InSiS3 (space group P-31m, trigonal); DD-r2SCANH; theoretical min. direct gap 3.378 eV
Sr2MgIrGa2 (space group Ibam, orthorhombic); r²SCAN; CIELAB lightness L* 77; CIE 1976 a* coordinate -2; b* (CIELAB color) 4; chroma in the CIE L*a*b* colour space 5
LaYZn2As2O2 (space group P4mm, tetragonal), 1/1 SL; TASK; onset energy of strong light absorption (abs. coeff. 10/μm) 3.267 eV; reflectivity at 589 nm 25.03 %; n(589 nm) 3.002; Im(ñ) at 589 nm 0.024; n(193 nm) 1.446; Im(ñ) at 193 nm 2.139
Y4CuC2S (space group P-6m2, hexagonal); r²SCAN; electric field gradient Vzz at Cu 7.07 ×10²¹ V/m²; ηQ(Cu) 0.00; unsigned quadrupole coupling constant (QCC) of Cu 37.6 MHz; maximum copper nuclear quadrupole resonance (NQR) frequency 18.8 MHz; electric field gradient Vzz at C 0.48 ×10²¹ V/m²; ηQ(C) 0.00
Sr2Al2GeO7 (space group P21, monoclinic), hole carriers; HSE06 with spin–orbit coupling (remark: The holes are so heavy that they may hop rather than move in bands, which the calculation assumes); S (600 K, doping 1e+18 cm⁻³) 782 μV K⁻¹; S (600 K, doping 1e+19 cm⁻³) 584 μV K⁻¹; S (600 K, doping 1e+20 cm⁻³) 386 μV K⁻¹; S (600 K, doping 1e+21 cm⁻³) 188 μV K⁻¹
TlSe-type InGaTe2 (space group I4/mcm), electrons; HSE06 with spin–orbit coupling; peak relaxation-time-normalized power factor at 300 K 8.2 ×10¹⁰ W/(m K² s); peak relaxation-time-normalized power factor at 600 K 25 ×10¹⁰ W/(m K² s); peak relaxation-time-normalized power factor at 900 K 43 ×10¹⁰ W/(m K² s)
LaTiPt2Al (space group I-4m2, tetragonal); r2SCAN-L; N(E) within ~0.2 eV of EF 1.046 states/eV per atom
Ba4Ti3O10 (space group Fmm2, orthorhombic), Nb_{Ti}, at (0, 0, 0.49), Wyckoff 4a; r2SCAN with HSE06 band edges (remark: further charges may be stable); unpaired electron count at charge +1 0.00; unpaired electron count at charge 0 1